{"formula": "SnGe4Se4Te", "sg": "R3m", "case": "+0.75% (0001) biaxial strain", "xc": "SevenNet-l3i5 (machine-learned potential)", "lowest q = 0 optical phonon frequency ν_opt (minus sign if imaginary) [1/cm]": 27.85}
{"formula": "Ga2Co2Se5", "sg": "P-3m1", "xc": "DFT-LDA", "remark": "doubtful", "lowest q = 0 optical phonon frequency ν_opt (minus sign if imaginary) [1/cm]": 22.60}
{"formula": "BaTiP2S8", "sg": "P-3", "xc": "DFT (PBEsol)", "lowest q = 0 optical phonon frequency ν_opt (minus sign if imaginary) [1/cm]": 51.62}
{"formula": "Lu2GeMoO8", "sg": "I-4", "xc": "PET-MAD-S 1.6 (machine-learned potential)", "lowest q = 0 optical phonon frequency ν_opt (minus sign if imaginary) [1/cm]": 92.00}